DFT results

We ran DFT-PBE on KLiTa2O6 [Amm2] and found that its unit-cell volume is 257.3 Å³ and its number of atoms in the cell is 20.

When the cadmium telluride CdTe5 [P2/m] is calculated with DFT-HSE06, the unit cell volume (6 atoms) is 188.8 Å³.

We ran MACE-MPA-0 (machine-learned potential) on Al2Ga2InB3P8 [P2] and found that its unit cell volume is 282.6 Å³ and its number of formula units Z is 1.

We ran GAM on CuCs5O2Te [P4/mmm] and found that its unit cell volume (9 atoms) is 370.6 Å³ and its volume per atom is 41.18 Å³.